Simulation summary

With DFT (r2SCAN), we obtain for MnCuCl$_4$ in C2/c, No. 15 a unit cell volume of 547.9 Å³, a number of formula units Z of 4 and a volume per atom of 22.83 Å³.
Calculations on Nb$_2$Mg$_3$S$_8$ in C2/m, No. 12 with DFT-PBEsol yield a unit cell volume (Z = 2) of 562.3 Å³.
With DFT-PBE, we obtain for SnTiSrBaO$_6$ in F$\bar{4}$3m, No. 216 a unit cell volume of 546.4 Å³, a number of atoms in the cell of 40 and a volume per atom of 13.66 Å³.
Calculations on Cu2BeSiS3Se in Cm with PET-MAD-S 1.6+D3(BJ) (machine-learned potential) yield a unit cell volume of 271.6 Å³, a number of formula units Z of 2 and a volume per atom of 16.97 Å³.
With SevenNet-0+D3(BJ) (machine-learned potential), we obtain for BiSb$_3$S$_3$Te$_3$ in Cm, No. 8 a cell volume of 558.6 Å³ and a number of formula units Z of 2.
Calculations on Ti3InH in Pm-3m with DFT (r2SCAN) yield a volume of the unit cell of 72.80 Å³, a number of atoms in the cell of 5 and a volume per atom of 14.56 Å³.
Calculations on InB$_3$P$_4$ in P$\bar{4}$3m, No. 215 with MACE-MPA-0 (machine-learned potential) yield a unit-cell volume (Z = 1) of 118.3 Å³.
With DFT (LDA), we obtain for ScIn3 in I4/mmm a cell volume V of 171.7 Å³, a number of formula units Z of 2 and a volume per atom of 21.46 Å³.
With DFT (r2SCAN), we obtain for Hf5Hg in P4/mmm a unit cell volume of 131.6 Å³ and a number of formula units Z of 1.
With MACE-MPA-0+D3(BJ) (machine-learned potential), we obtain for ScSbSe2Te in R3m a unit cell volume (hexagonal axes, Z = 3) of 399.6 Å³.
With r2SCANh, we obtain for Ag$_2$PS$_3$ in C2/m, No. 12 a unit cell volume of 555.4 Å³ and a number of atoms in the cell of 24.
With DFT (r2SCAN), we obtain for ZnRh$_2$Y$_5$ in I4/mcm, No. 140 a conventional cell volume (32 atoms) of 785.3 Å³.
With DFT (r2SCAN), we obtain for tetragonal SmPaGe2O8 in I-4m2 a unit-cell volume of 324.2 Å³ and a number of atoms in the cell of 24.
With DFT-PBEsol, we obtain for MnFe4 in P-1 a unit cell volume (5 atoms) of 53.82 Å³.
Calculations on stannite-type SnHgCu$_2$Te$_4$ with DFT-PBEsol yield a conventional cell volume of 471.7 Å³ and a number of atoms in the cell of 16.
With DFT-PBEsol, we obtain for Ta$_2$La$_2$O$_9$ in C2/m, No. 12 a cell volume (26 atoms) of 381.2 Å³.
With BEEF-vdW, we obtain for PbCdSn2Se4 in P2/m a unit-cell volume of 226.1 Å³ and a number of atoms in the cell of 8.
Calculations on Rb2MnH5 in P4/mmm with DFT (r2SCAN) yield a unit-cell volume of 146.4 Å³ and a number of atoms in the cell of 8.
Calculations on SnFeAg$_2$S$_4$ in Pmn2$_1$, No. 31 with PET-OMat-S (machine-learned potential) (remark: not the ground state) yield a volume of the unit cell of 370.6 Å³ and a number of formula units Z of 2.
Calculations on Bi$_2$Mg$_2$NaCs in P4mm, No. 99 with PET-MAD-S 1.6+D3(BJ) (machine-learned potential) yield a unit cell volume of 208.4 Å³ and a number of atoms in the cell of 6.
Calculations on CMo$_2$ in P$\bar{3}$m1, No. 164 with HSEsol yield a volume of the unit cell of 36.18 Å³, a number of atoms in the cell of 3 and a volume per atom of 12.06 Å³.
With r2SCAN+rVV10, we obtain for Ag$_2$KBS$_3$ in P2/c, No. 13 a volume of the unit cell of 291.3 Å³ and a number of atoms in the cell of 14.
Calculations on orthorhombic In2GaAlN4 (indium gallium aluminum nitride) in Aem2 with DFT-PBEsol (remark: doubtful: it relaxed to a cell whose proportions differ from the given one's by over 8%) yield a volume of the conventional unit cell of 416.0 Å³, a number of formula units Z of 4 and a volume per atom of 13.00 Å³.
Calculations on PbTl$_2$Br$_4$ in I$\bar{4}$2d, No. 122 with r2SCAN+rVV10 yield a unit cell volume (28 atoms) of 881.2 Å³.
With DFT (r2SCAN), we obtain for Pd$_3$ScBa$_2$As$_4$ in P$\bar{4}$m2, No. 115 a unit cell volume of 220.8 Å³ and a number of atoms in the cell of 10.
Calculations on Ga$_3$Au$_8$Ca$_3$ in C2/m, No. 12 with DFT (r2SCAN) yield a conventional cell volume (Z = 2) of 561.7 Å³.
With DFT (r2SCAN), we obtain for La$_6$P$_4$SeS in C2/m, No. 12 a unit cell volume of 663.7 Å³, a number of formula units Z of 2 and a volume per atom of 27.66 Å³.
Calculations on Cd$_3$AgCl$_8$ in C2/m, No. 12 with r2SCAN+rVV10 yield a conventional cell volume (24 atoms) of 583.4 Å³.
Calculations on MoTaHfSe$_6$ in P312, No. 149 with r2SCAN+rVV10 yield a conventional cell volume of 1254 Å³ and a number of atoms in the cell of 54.
With r2SCAN-L, we obtain for ZnNaCsO$_2$ in C2/c, No. 15 a unit cell volume of 332.0 Å³, a number of formula units Z of 4 and a volume per atom of 16.60 Å³.
Calculations on In$_4$NiCuAg$_6$ in Cm, No. 8 with DFT (r2SCAN) yield a conventional cell volume (Z = 2) of 425.2 Å³ and a volume per atom of 17.72 Å³.
With GAM, we obtain for LiNaB$_2$C$_2$ in Pmm2, No. 25 a unit cell volume of 52.88 Å³, a number of atoms in the cell of 6 and a volume per atom of 8.814 Å³.